First-principles data

compound; space group; functional; remark; magnetic moment [μB per formula unit]
MgTi4N5; Immm, orthorhombic; DFT-r2SCAN; -; 0.00
Fe7N2; C2221; DFT-r2SCAN; -; 17.99
NaCuS4O14; P21/c, monoclinic; DFT-r2SCAN; -; 0.00
Eu2IBrF2; P4mm, tetragonal; BEEF-vdW; the magnetic order is undecided; 0.00
VAlSb; P3112, trigonal; DFT-PBE; -; 0.45
CuCoAs2O7; P1, triclinic; r²SCAN+U; -; 0.00
Mn4FeSb5; P63/mmc, hexagonal; DFT-r2SCAN; -; 17.78
Mn2CoAl; P4mm, tetragonal; DFT-r2SCAN; doubtful: a reported test of magnetic order or of stability may not show what is said of it; 7.74
pyrolusite (MnO2); -; PW91; not the ground state; 2.99
SrZr4N6; P2/m; DFT-r2SCAN; -; 0.00
Mn6C2O; Cmmm, orthorhombic; DFT-PBEsol; another spin order may be lower; 12.18
LaRh3PtB; P6/mmm; DFT-r2SCAN; -; 0.00